## monoclinic MoSe2 [C2/m]
rVV10 results
shear modulus (Hill average): 26.02 GPa
Young's modulus (Hill average): 66.27 GPa
Poisson's ratio (Hill average): 0.273

## orthorhombic CrRu2MgZn [Pmmn]
PET-OMat-S (machine-learned potential) results
shear modulus (Hill average): 69.81 GPa
Young's modulus (Hill average): 175.1 GPa
Poisson's ratio (Hill average): 0.254
longitudinal speed of sound in a polycrystal: 5.175 km/s
transverse speed of sound in a polycrystal: 2.971 km/s
elastic Debye temperature: 403.5 K

## Y3Ru2Pb [P4/mmm]
PET-OMat-S (machine-learned potential) results
shear modulus (Hill average): 31.76 GPa
Young's modulus (Hill average): 83.75 GPa
elastic constant C11: 151.4 GPa
elastic constant C12: 42.81 GPa
elastic constant C13: 55.26 GPa
elastic constant C33: 94.29 GPa

## tetragonal LaAuGa2Al4 [P4/mmm]
MACE-MPA-0 (machine-learned potential) results
shear modulus (Hill average): 45.62 GPa
Young's modulus (Hill average): 116.9 GPa
elastic constant C11: 142.6 GPa
elastic constant C12: 46.30 GPa
elastic constant C13: 73.31 GPa
elastic constant C33: 135.1 GPa

## trigonal Cd3Zn3S5Se [P3m1]
PET-OMAD-S (machine-learned potential) results
shear modulus (Hill average): 22.75 GPa
Young's modulus (Hill average): 61.03 GPa
elastic constant C11: 93.18 GPa
elastic constant C12: 50.15 GPa
elastic constant C13: 43.50 GPa
elastic constant C33: 118.0 GPa

## monoclinic ScAlSi2O7 [C2]
PBEsol results
shear modulus (Hill average): 78.05 GPa
Young's modulus (Hill average): 203.5 GPa
Poisson's ratio (Hill average): 0.304
longitudinal speed of sound in a polycrystal: 8.938 km/s
transverse speed of sound in a polycrystal: 4.744 km/s

## orthorhombic Pd3CuAgSb [Pmma], SL with (m, n) = (2, 2)
PET-MAD-S 1.6 (machine-learned potential) results
shear modulus (Hill average): 36.49 GPa
Young's modulus (Hill average): 99.47 GPa
Poisson's ratio (Hill average): 0.363
longitudinal speed of sound in a polycrystal: 3.985 km/s
transverse speed of sound in a polycrystal: 1.849 km/s
elastic Debye temperature: 246.7 K

## trigonal BaZrV2O8 [P-3m1]
PET-OMat-S (machine-learned potential) results
shear modulus (Hill average): 27.08 GPa
Young's modulus (Hill average): 71.03 GPa
elastic constant C11: 119.0 GPa
elastic constant C12: 60.48 GPa
elastic constant C13: 34.75 GPa
elastic constant C33: 84.66 GPa

## NaAuTeSe2 [C2/c]
PBEsol results
shear modulus (Hill average): 6.04 GPa
Young's modulus (Hill average): 16.85 GPa
Poisson's ratio (Hill average): 0.395
longitudinal speed of sound in a polycrystal: 2.321 km/s
transverse speed of sound in a polycrystal: 0.966 km/s

## trigonal GeBi2Sb2Te7 [P-3m1]
LDA results
shear modulus (Hill average): 28.81 GPa
Young's modulus (Hill average): 70.78 GPa
elastic constant C11: 89.42 GPa
elastic constant C12: 19.84 GPa
elastic constant C13: 29.84 GPa

## NbIr3Ga2 [P4/mmm], at 5 GPa
SevenNet-l3i5 (machine-learned potential) results
shear modulus (Hill average): 51.19 GPa
Young's modulus (Hill average): 143.8 GPa
elastic constant C11: 343.4 GPa
elastic constant C12: 201.9 GPa
elastic constant C13: 211.5 GPa
elastic constant C33: 320.5 GPa

## tetragonal FeNiZn4Ag2 [P4/mmm]
PET-OMat-S (machine-learned potential) results
shear modulus (Hill average): 39.27 GPa
Young's modulus (Hill average): 104.5 GPa
elastic constant C11: 170.8 GPa
elastic constant C12: 57.02 GPa
elastic constant C13: 88.82 GPa
elastic constant C33: 116.6 GPa

## hexagonal ZrCo5 [P6/mmm]
EAM (force field) results
shear modulus (Hill average): 69.54 GPa
Young's modulus (Hill average): 185.3 GPa
energy relative to the F-43m structure: 115.1 meV/atom
Poisson's ratio (Hill average): 0.332
longitudinal speed of sound in a polycrystal: 5.780 km/s
transverse speed of sound in a polycrystal: 2.899 km/s

## monoclinic Bi4Se3 [C2/m]
r²SCAN results
shear modulus (Hill average): 11.50 GPa
Young's modulus (Hill average): 29.61 GPa
Poisson's ratio (Hill average): 0.287
longitudinal speed of sound in a polycrystal: 2.223 km/s
transverse speed of sound in a polycrystal: 1.214 km/s
elastic Debye temperature: 126.2 K

## cubic Rb2MgCaF6 [Fm-3m]
r²SCAN results
shear modulus (Hill average): 38.60 GPa
Young's modulus (Hill average): 97.09 GPa
elastic constant C11: 132.7 GPa
elastic constant C12: 33.75 GPa
elastic constant C44: 32.69 GPa

## Ta3NbMo3Pt [Pmmm]
MACE-MPA-0 (machine-learned potential) results
shear modulus (Hill average): 89.09 GPa
Young's modulus (Hill average): 239.6 GPa
highest zone-centre vibration of the computed cell: 237.2 cm⁻¹
energy of mixing from Nb4Mo3Pt and Ta4Mo3Pt in the Pmmm structure: 1.948 meV/atom
Poisson's ratio (Hill average): 0.345
longitudinal speed of sound in a polycrystal: 5.227 km/s

## Hf2C [Fd-3m]
PET-OMAD-S (machine-learned potential) results
shear modulus (Hill average): 63.88 GPa
Young's modulus (Hill average): 165.4 GPa
elastic constant C11: 183.2 GPa
elastic constant C12: 110.2 GPa
elastic constant C44: 92.88 GPa
Poisson's ratio (Hill average): 0.295

## tetragonal NbCo3Ni2 [P4/mmm]
MACE-MPA-0 (machine-learned potential) results
shear modulus (Hill average): 80.71 GPa
Young's modulus (Hill average): 213.7 GPa
elastic constant C11: 332.7 GPa
elastic constant C12: 103.1 GPa
elastic constant C13: 179.7 GPa
elastic constant C33: 230.1 GPa

## orthorhombic Mn5Ru [Amm2]
MACE-MPA-0 (machine-learned potential) results
shear modulus (Hill average): 73.04 GPa
Young's modulus (Hill average): 192.1 GPa
Poisson's ratio (Hill average): 0.315
longitudinal speed of sound in a polycrystal: 5.478 km/s
transverse speed of sound in a polycrystal: 2.848 km/s
elastic Debye temperature: 419.8 K

## tetragonal Hf3VC4 [I4/mmm]
PET-OMat-S (machine-learned potential) results
shear modulus (Hill average): 177.5 GPa
Young's modulus (Hill average): 428.2 GPa
elastic constant C11: 509.1 GPa
elastic constant C12: 108.2 GPa
elastic constant C13: 109.5 GPa
elastic constant C33: 513.6 GPa

## tetragonal Hf2TaIn [P4/mmm]
PET-OMat-S (machine-learned potential) results
shear modulus (Hill average): 46.11 GPa
Young's modulus (Hill average): 122.2 GPa
elastic constant C11: 146.4 GPa
elastic constant C12: 129.3 GPa
elastic constant C13: 90.66 GPa
elastic constant C33: 141.1 GPa

## orthorhombic Ag2AuCu5 [Imma]
EAM (force field) results
shear modulus (Hill average): 23.03 GPa
Young's modulus (Hill average): 64.84 GPa
highest zone-centre vibration of the computed cell: 216.0 cm⁻¹
energy relative to the Cmmm order: -11.07 meV/atom
Poisson's ratio (Hill average): 0.408
longitudinal speed of sound in a polycrystal: 3.714 km/s

## CuPt-ordered In2PAs
r²SCAN results
shear modulus (Hill average): 31.69 GPa
Young's modulus (Hill average): 81.44 GPa
energy relative to the P3m1 structure: -6.21 meV/atom
Poisson's ratio (Hill average): 0.285
Vickers hardness (empirical estimate): 4.785 GPa

## orthorhombic LaAuInGa2 [Imm2]
PET-MAD-S 1.6 (machine-learned potential) results
shear modulus (Hill average): 30.92 GPa
Young's modulus (Hill average): 82.62 GPa
highest zone-centre vibration of the computed cell: 218.6 cm⁻¹
Poisson's ratio (Hill average): 0.336
longitudinal speed of sound in a polycrystal: 3.745 km/s
transverse speed of sound in a polycrystal: 1.862 km/s